Calculated properties

According to r²SCAN, TaWN (space group P3m1, trigonal) has a density of states within about 0.4 eV of the Fermi level of 0.608 states/eV per atom.
At the rVV10 level, a neutral Ni_Pt center in HfPtNiZn (space group I4̄m2, tetragonal) (32-atom cell) shows a density of states within about 0.4 eV of the Fermi level of 0.524 states/eV per atom.
At the AM05 level, ScHfPt₄Si₂ (space group Amm2, orthorhombic) shows a density of states within about 0.4 eV of the Fermi level of 0.338 states/eV per atom.
According to r²SCAN, Ta₆AgAu (space group P4/mmm, tetragonal) (2 + 2 superlattice) has a density of states within about 0.4 eV of the Fermi level of 0.858 states/eV per atom.